Computed values

| crystal | space group | case | theory | remark | result | experimental value |
|---|---|---|---|---|---|---|
| Sc3ZrBi2 | P-4m2 | - | r2SCAN meta-GGA | - | Sc 3d contribution to N(E_F) in states per eV per Sc atom 1.11; Zr 4d contribution to N(E_F) in states per eV per Zr atom 1.15; Bi 6s contribution to N(E_F) in states per eV per Bi atom 0.005; Bi 6p contribution to N(E_F) in states per eV per Bi atom 0.052 | - |
| monoclinic intermetallic ScRe5 | C2/m | - | HSE06 hybrid DFT | - | V/N 15.2 Å3/atom | - |
| tetragonal intermetallic Zr5TiZn4 | P4/mmm | - | r2SCAN meta-GGA | - | magnetic moment 0.00 μB per atom | - |
| rhombohedral intermetallic Ba6SrCa8 | R-3 | - | r2SCAN meta-GGA | - | per-atom electron population of the occupied Ba(5p) states 6.0; normalized first moment of the occupied Ba 5p projected density of states about E_F -14.63 eV | - |
| triclinic C28H24N2S2 | P-1 | - | HSE06 hybrid DFT | - | computed band-gap energy 2.73 eV | - |
| orthorhombic magnesium cadmium zinc selenide (Mg2CdZn2Se5) | Imm2 | (100) facet, film thickness 6.2 Å | HISS | doubtful: it includes the strain energy of another functional's geometry | E_surf 0.47 J m-2 | - |
| tetragonal intermetallic Y5Ni2Bi (110) | I4/mcm | outermost layer half a plane of Y, subsurface Y2Bi2 | r2SCAN meta-GGA | - | E_vac − E_F 3.20 eV | - |
| monoclinic Zn2GeSiN4 | P2_1 | nitrogen vacancy, Wyckoff position 2a (0.44, 0.87, 0.39) | r2SCAN with HSE06 band edges | further charges may be stable | unpaired electron count at charge +3 0.00; unpaired electron count at charge +1 0.00; unpaired electron count at charge 0 1; unpaired electron count at charge -1 0.00 | - |
| orthorhombic cesium thallium bromide (CsTlBr4) | P2_12_12_1 | - | r2SCAN+rVV10 | - | average QTAIM atomic volume of Cs 39.3 Å^3; average QTAIM atomic volume of Tl 23.3 Å^3; average QTAIM atomic volume of Br 39.1 Å^3 | - |
| monoclinic aluminum chloride (AlCl3) | C2/m | - | r2SCAN0 | - | computed minimum vertical gap between the valence and conduction bands 8.06 eV | - |
| triclinic lithium actinium titanium oxide (LiAc4Ti3O12) | P-1 | - | r2SCAN+U | - | E_f -3.56 eV atom⁻¹ | - |
| zinc-blende GaAs | F-43m | Be on Ga's site next to Ga on As's site | HSE06 hybrid DFT | - | spin magnetic moment in the 0 charge state 1 Bohr magnetons; spin magnetic moment in the -1 charge state 0 Bohr magnetons; spin magnetic moment in the -2 charge state 1 Bohr magnetons | - |
| hexagonal titanium niobium sulfide (TiNb4S8) | P6_3/mmc | - | r2SCAN meta-GGA | - | density 4.71 g/cc | - |
| amorphous Zn70In30 oxide | - | - | r2SCAN+rVV10 | a learned potential made the glass | isochoric specific heat capacity from harmonic phonons at 100 K 0.209 J/g·K; isochoric specific heat capacity from harmonic phonons at 150 K 0.296 J/g·K; isochoric specific heat capacity from harmonic phonons at 200 K 0.361 J/g·K; isochoric specific heat capacity from harmonic phonons at 250 K 0.407 J/g·K; isochoric specific heat capacity from harmonic phonons at room temperature 0.439 J/g·K; isochoric specific heat capacity from harmonic phonons at 400 K 0.479 J/g·K | - |
| monoclinic RbCrP2Se2S5 | C2 | - | r2SCAN+rVV10 | - | spacing between the uppermost valence band and the next one of like spin 0.03 eV | - |
| orthorhombic intermetallic Ca4PtGa3 | Pmm2 | - | r2SCAN meta-GGA | - | computed band gap with SOC 0.00 eV | - |
| hexagonal Cu3P | - | - | r2SCAN meta-GGA | - | unscreened free-carrier plasma energy ħω_p 2.11 eV; lowest plasmon energy 18.42 eV; solar absorptance of an opaque sample 50 %; luminous transmittance of a 10 nm thick film 18 %; spectral width of the indefinite-permittivity range 0.00 eV; interband ε_2 averaged over 800–2500 nm 17 | - |
| trigonal strontium calcium selenide (SrCa2Se3) | P-3m1 | interstitial hydrogen atom | DD-RSH-CAM | - | (+1/−1) transition level above the valence band 2.08 eV; (+1/−1) transition level below the conduction band 1.53 eV | - |
| monoclinic WMo2S2Se4 | Cm | - | PET-OMat-S+D3(BJ) (machine-learned potential) | without LO-TO splitting | top zone-centre optical mode 410 cm-1 | - |
| orthorhombic PtSi (101) | Pnma | - | r2SCAN meta-GGA | - | E_vac − E_F 5.05 eV | PtSi (Pnma): work function 4.97 eV |
| monoclinic CuPaBO5 | C2/c | - | r2SCAN meta-GGA | - | CBM effective mass 8.30 m_e | - |
| tetragonal intermetallic MoIr2Co | I4/mmm | - | PBEsol+DMFT | - | largest persistent d-electron local moment in the paramagnet 0.592 Bohr magnetons; highest instantaneous on-site magnetic moment of the d electrons 1.748 Bohr magnetons | - |
| cubic intermetallic PdAuZnAl | F-43m | - | r2SCAN meta-GGA | - | unscreened free-carrier plasma energy ħω_p 8.70 eV; lowest plasmon energy 2.31 eV; optical transparency window width ΔE above the plasmon 0.00 eV; quasi-static Q_LSPR (−ε_1/ε_2) at 633 nm 7.2; solar absorptance of an opaque sample 21 %; luminous transmittance of a 10 nm thick film 72 % | - |
| triclinic lanthanum copper tungsten oxide (LaCuW2O8) | P-1 | - | r2SCAN meta-GGA | has imaginary modes; without LO-TO splitting | top zone-centre optical mode 908 cm-1 | - |
| MnRu5 | Amm2 | - | PET-OMat-S (machine-learned potential) | - | minimum optical phonon frequency ω_min at the Γ point (imaginary modes negative) 125.5 cm-1 | - |
| orthorhombic ScSeCl | Pmmn | - | SevenNet-l3i5+D3(BJ) (machine-learned potential) | - | minimum optical phonon frequency ω_min at the Γ point (imaginary modes negative) 66.34 cm-1 | - |
| rhombohedral Ti8C4NO3 | R-3m | silicon-for-carbon substitution (site 1 of 2), 25% Si doping | DFT-LDA | - | D(E) averaged from about 0.4 eV below to about 0.4 eV above E_F 0.423 states/eV per atom | - |
| orthorhombic LaTe2S | Cmcm | - | HSE06 hybrid DFT | - | computed band-gap energy 0.00 eV | - |
| orthorhombic intermetallic VMo | Cmmm | - | r2SCAN meta-GGA | - | incompressibility 234 GPa | - |
| orthorhombic intermetallic Nb5Ir | Cmmm | - | r2SCAN meta-GGA | - | stiffness coefficient c11 319 GPa; stiffness coefficient c12 137 GPa; stiffness coefficient c13 190 GPa; stiffness coefficient c22 339 GPa; stiffness coefficient c23 142 GPa; stiffness coefficient c33 315 GPa | - |
| tetragonal barium bismuth technetium oxide (Ba2BiTcO6) | I4/m | - | r2SCAN meta-GGA | - | energy above hull (E_hull) 49 meV atom⁻¹; cohesion energy 5.15 eV atom⁻¹; density 7.34 g/cc; ΔH_f (incl. SOC) -2.131 eV atom⁻¹ | - |
| triclinic C17H15ClO2S | P-1 | - | r2SCAN+rVV10 | - | n-type DOS effective mass 3.6 m_e; conduction band effective density of states N_c at room temperature 1.7e+20 cm^-3; energy separation between the two lowest conduction bands 0.08 eV; effective mass of a hole (m*_h) 11 m_e; valence band DOS mass 6.7 m_e; valence-band effective DOS at room temperature 4.3e+20 cm^-3 | - |